Computed values

Formula & Symmetry & Case & Theory & Remark & Formation energy at the VBM for charge state -2 [eV] & Formation energy at the VBM for charge state -4 [eV] \\
\hline
O$_{10}$Si$_3$SrY$_2$ & P$\bar{1}$, No. 2 & silicon-site vacancy ($\mathrm{V_{Si}}$), Wyckoff position 2i (0.17, 0.23, 0.04), at the chemical potential limit that most favours the defect & r²SCAN with HSE06 band edges & further charges may be stable & 10.44 & 17.72 \\